Calculated properties

Y4GeBiTe2 (P2/m, monoclinic) | r2SCAN+rVV10 | real part of the dielectric constant at a wavelength of 633 nm: 9.1 | imaginary permittivity ε″ at 633 nm: 11
LiSrTa2O7H (Ama2, orthorhombic), positive charge carriers (holes) | HSE06+SOC | (PF/τ)_max (300 K): 14 ×10¹⁰ W/(m K² s) | (PF/τ)_max (600 K): 37 ×10¹⁰ W/(m K² s) | (PF/τ)_max (900 K): 50 ×10¹⁰ W/(m K² s)
La2Pt4CuSi3 (P-4m2) | r2SCAN | cell volume per atom: 18.3 A^3/atom
Im-3m Cr(110) on Fm-3m Cs2PbCl6(110), fit 2 | r2SCAN+rVV10 (remark: this method failed a lab check: work of separation) | separation work: 2.05 J/m^2
TiSnSSe3 (Pm, monoclinic) | r2SCAN+rVV10 | DOS near E_F (about ±0.2 eV): 0.213 states/eV per atom | Hill shear modulus: 17.36 GPa | Hill-averaged Young's modulus: 44.07 GPa | ν (Hill average): 0.270
CrCeGe3 (P63/mmc, hexagonal) | r2SCAN | unsigned quadrupole coupling constant (QCC) of Ge: 12.8 MHz | Ge NQR frequency ν_NQR (highest line): 2.13 MHz
Ru12Zn2P7 (P-6) | r2SCAN | magnetization: 0.040 T | electron spin polarisation at ε_F: -50 %
Ni6La6P17 (I-43m, cubic) | r2SCAN | √⟨u²⟩ per Cartesian component for La at 0 K: 0.036 Å | √⟨u²⟩ per Cartesian component for Ni at 0 K: 0.042 Å | √⟨u²⟩ per Cartesian component for P at 0 K: 0.047 Å